[r2SCAN] IrTi3Hf2 (P6_3/mmc): magnetisation = 0.098 T, spin polarisation at Fermi level = -18 %
[HSE06] SrMg2S3 (P-3m1), Al on Mg's site (remark: further charges may be stable): transition level above valence band (+1/0) = 3.20 eV, transition level below conduction band (+1/0) = 0.33 eV, transition level above valence band (0/-1) = 3.27 eV, transition level below conduction band (0/-1) = 0.27 eV
[r2SCAN] potassium strontium vanadate (Pnma): electron density of states mass = 17 m_e, effective density of conduction states at 300 K = 1.7e+21 per cm³, distance to the next conduction band = 0.00 eV, hole mass = 2.8 m_e, hole density of states mass = 4.6 m_e, effective density of valence states at 300 K = 2.5e+20 per cm³
[r2SCAN] Mg(ClO4)2 (P21/c), (010) surface, ending in O over Cl and O: filled surface states above valence top = 0.92 eV, tensile surface stress averaged over directions = 0.1 N/m
[PBEsol] AgSmGe (Cmc2_1): net magnetic moment = 0.0 μB per atom
[r2SCAN] Ni7TaAs2 (I4/mmm): absorption of a small sphere in water (400 to 700 nm) = 14 μm²/μm³, absorption of a small sphere in water (700 to 1350 nm) = 3.7 μm²/μm³
[r²SCAN with HSE06 band edges] orthorhombic CaGe2O5, substitutional Co on the Ge site, Wyckoff position 4e at (0, 0, 0.25): transition level above valence band (+1/0) = 1.17 eV, transition level below conduction band (+1/0) = 3.71 eV, transition level above valence band (0/-1) = 2.44 eV, transition level below conduction band (0/-1) = 2.44 eV, transition level above valence band (-1/-2) = 4.52 eV, transition level below conduction band (-1/-2) = 0.36 eV
[HSE06] Bi2Si2O7 (C2/m), O self-interstitial: transition level above valence band (+1/0) = 0.14 eV, transition level below conduction band (+1/0) = 3.34 eV, transition level above valence band (0/-2) = 1.36 eV, transition level below conduction band (0/-2) = 2.12 eV